Calculated properties

According to r2SCAN+rVV10, CsRhCl3 (Pm-3m) has a heat of formation of -1.36 eV atom⁻¹.
At the DFT-r2SCAN level, LiLaAl (Imma) shows a magnetization M of 0.09 Bohr magnetons per atom.
At the DFT-r2SCAN level, Ti3AuB4 (P-6m2) (remark: the magnetic order is undecided) shows a maximum on-site magnetic moment of 0.07 μB, a magnetization of 0.04 T, a magnitude of the spin polarisation P at the Fermi energy of 3 % and a FM stabilisation energy against the most favourable competing order of 0.0 meV per magnetic atom.
According to DFT-r2SCAN, P₅S (Pm) has a volume per atom of 23.1 Å3/atom.